First-principles data

When fluorite-type RhH2 (at: L) is calculated with r2SCAN, harmonic, the band-edge frequency ratio f_upper/f_lower of the first phononic bandgap calculated with r2SCAN (1 if no gap exists) is 1.7, the zero-point energy (r2SCAN) is 110.3 meV per atom, the S_vib(298 K, r2SCAN) is 45.6 J/(mol K), the C_v (r2SCAN, harmonic, T = 298 K) is 40.8 J/(mol K) and the lowest phonon frequency at the L point (r2SCAN, negative values indicate imaginary modes) is 92 1/cm. We ran r2SCAN+rVV10, harmonic on SbPI6 (space group R3, rhombohedral) and found that its band-edge frequency ratio f_upper/f_lower of the first phononic bandgap calculated with r2SCAN (1 if no gap exists) is 1.14, its zero-point energy (r2SCAN) is 17.5 meV per atom and its S_vib(298 K, r2SCAN) is 414.4 J/(mol K).